FePt2Ni (P4/mmm) was studied in DFT (r2SCAN), where its total spin moment per formula unit equals 5.14 μB.
Mn4Se3Te (Pmm2) was studied in DFT-PBE, where its total magnetic moment per formula unit equals 0.00 μB.
Er9Zr2Co2Ni6Bi11 (C2) was studied in r2SCAN+rVV10 (remark: 4f moments left out), where its magnetic moment equals 0.00 μB/formula unit.
Cs2PbCdF6 (Fm-3m) was studied in r2SCAN+rVV10, where its net moment equals 0.00 μB per formula unit.
CuFeS2 (copper iron sulfide) (I-42d) was studied in DFT (r2SCAN) (remark: in its own antiferromagnetic order), where its net magnetic moment equals 0.00 μB per formula unit.
Within DFT (r2SCAN), Sc2Se3 (scandium(III) selenide) (R-3c) is found to have a total spin moment of 0.00 μB per formula unit.
Ba3Ti2Te6 (I4/mmm) was studied in MS-B86bl (remark: another spin order may be lower), where its magnetic moment equals 1.91 μB per formula unit.
Sr3EuZr4O12 (Pm) was studied in DFT (r2SCAN), where its total magnetic moment per formula unit equals 7.0 μB.
Within hybrid DFT (HSE06), BaI2 (barium iodide) (P4/nmm) is found to have a total spin moment of 0.00 μB/formula unit.
AuInMn3O8 (Cm) was studied in DFT-PBEsol (remark: another spin order may be lower), where its total spin moment equals 8.97 μB/formula unit.
La2TiInO6 (R-3) was studied in DFT (r2SCAN) (remark: another spin order may be lower), where its net moment equals 1.0 μB per formula unit.
Within r2SCAN+rVV10, Tl2Hg3S4 (C2/c) is found to have a net moment per formula unit of 0.00 μB.
LiCuO2 (Cmcm) was studied in DFT (r2SCAN), where its magnetic moment equals 0.00 μB/formula unit.
Eu2O2(SO4) (europium oxysulfate) (C2/c) was studied in vdW-DF3-opt2, where its total magnetic moment equals 12.00 μB/formula unit.
Within DFT (r2SCAN), Mg2GeS4 (Pnma) is found to have a net moment per formula unit of 0.00 μB.
Cs3Mg2Cl7 (I4/mmm) was studied in r2SCAN+rVV10, where its total spin moment equals 0.00 μB per formula unit.
MnInAsSe (R3m) was studied in DFT (r2SCAN), where its total magnetic moment per formula unit equals 0.00 μB.
GdFe3(BO3)4 (gadolinium iron borate) (R32) was studied in rev-vdW-DF2 (remark: in its own antiferromagnetic order), where its net magnetic moment per formula unit equals 0.00 μB.
La5Sb4Te (Immm) was studied in r2SCAN+rVV10, where its total spin moment equals 0.00 μB/formula unit.
Cs2NiP (P2_1/m) was studied in DFT-PBEsol, where its net magnetic moment per formula unit equals 0.00 μB.
K2CrWN4 (P1) was studied in DFT (r2SCAN), where its net moment equals 0.00 μB/formula unit.
K2TlGdO4 (R-3m) was studied in DFT (r2SCAN), where its net magnetic moment per formula unit equals 0.00 μB.
L10 FeNi (P4/mmm) was studied in DFT-PBEsol, where its magnetic moment equals 3.15 μB per formula unit.
Within DFT-PBE, FePdSnPb3 (C2) (remark: another spin order may be lower) is found to have a total spin moment of 2.14 μB per formula unit.